Calculated properties

r²SCAN+rVV10 gives C18H24N6O6S2 (P-1) a mean Bader basin volume (C) of 10.6 Å³, a mean Bader basin volume (H) of 4.7 Å³, a mean Bader basin volume (O) of 17.6 Å³, a mean Bader basin volume (N) of 16.9 Å³ and a mean Bader basin volume (S) of 5.1 Å³.
rVV10 predicts that monoclinic CH7P7Se4 (Pc) has a bulk modulus of 14 GPa.
anisotropic Eliashberg theory in r²SCAN predicts that HfTeS (P-3m1) has a superconducting temperature by anisotropic Eliashberg theory in r2SCAN of 0.1 K.
WC gives NiAs-type BaO (P63/mmc) (+2.4% uniaxial strain along [1-100]) a lowest optical phonon at the zone centre (negative if imaginary) of 83.21 cm⁻¹.
r²SCAN with spin–orbit coupling gives rhombohedral CsNdTe2 (R-3m) a undoped carriers of each sign (600 K) of 3.2e+14 per cm³ and a undoped carriers of each sign (900 K) of 3.8e+16 per cm³.
HSE gives spinel MgRh2O4 (Fd-3m) a calculated least direct gap of 3.10 eV and a calculated band gap with spin-orbit coupling of 3.12 eV.
PET-OMat-S (machine-learned potential) predicts that cubic Gd3GaC (Pm-3m) has a lowest optical phonon at the zone centre (negative if imaginary) of 61.65 cm⁻¹.
GGA-PBEsol gives cubic magnesium oxide (MgO) (Fm-3m) (+4.5% shear strain between [001] and [110]) a lowest optical phonon at the zone centre (negative if imaginary) of 384.4 cm⁻¹, a mean electronic relative permittivity of 3.251 and a long-wavelength refractive index (mean over directions) of 1.803. In experiments on unstrained MgO (Fm-3m), the electronic permittivity is 2.944 (single crystal, 300 K) and the refractive index is 1.74 (mean index).